1. hawleyite (CdS): PET-OMAD-S (machine-learned potential) Poisson's ratio (Voigt–Reuss–Hill average) 0.374, longitudinal sound velocity v_l (polycrystalline) 4.116 km s⁻¹, polycrystalline shear wave velocity 1.849 km s⁻¹, Debye temperature (elastic) 213.1 K [experiment: CdS (P63mc): Poisson's ratio = 0.38; CdS (hexagonal, point group 6mm, P63mc): longitudinal speed of sound = 4500 m/s (single crystal, extensional mode), transverse speed of sound = 1800 m/s, or 1.8 km/s (single crystal, shear mode); CdS (wurtzite, P63mc): Debye temperature = 215 K (calorimetric, low-temperature limit)]